First-principles data

[r²SCAN+rVV10] P3121 Te(10-10) on R-3m Bi2GeTe4(0001): work of separation = 0.24 J/m2, shortest interatomic distance across the interface = 3.44 Å
[r²SCAN, for the best-conducting or the mean polarisation] Sc2Zr3N4 (space group C2/m) (remark: above a zero of ε1 at 1.40 eV that is too damped to count): lowest plasmon energy (best-conducting or mean polarization) = 13.80 eV
[r²SCAN with HSE06 band edges] Bi4Ti3O12 (space group Pc), O vacancy, site 2a at 0.57 0.46 0.67 (remark: further charges may be stable): (0/2+) CTL above the VBM = 2.96 eV, (0/2+) CTL below the CBM = 0.87 eV
[AMSET, without screening, in r²SCAN with spin-orbit coupling] tetragonal AgCuB2Se4 (space group I-4), temperature: 900, carriers: electrons, doping: 19: μn at 900 K from AMSET = 34 cm²/(V s), n-type Seebeck coefficient S (10¹⁹ cm⁻³, 900 K, AMSET) = -454 μV/K, AMSET-calculated power factor (PF) at 900 K, maximised over electron concentration = 32.2 μW/(cm K²)